| compound | space group | functional | mean atomic volume [A^3/atom] |
|---|---|---|---|
| La3BiO | Pm-3m | r2SCAN+rVV10 | 25.7 |
| Sc2MgAu2 | P4/mbm | r2SCAN | 20.4 |
| MnNi6Zn2 | Fmmm | r2SCAN | 11.3 |
| Hf3RhO | Cmcm | PBEsol | 15.9 |